First-principles data

Task: estimate the DFT-r2SCAN result for Mg2Ir5SiB2 (P4/mbm).
Answer: unit cell volume (Z = 2) 252.2 Å³ and volume per atom 12.61 Å³

Task: estimate the PET-OMat-S (machine-learned potential) result for orthorhombic Ti4Mn2Rh4Au2AlGa3 (Fmm2).
Answer: conventional cell volume (64 atoms) 926.7 Å³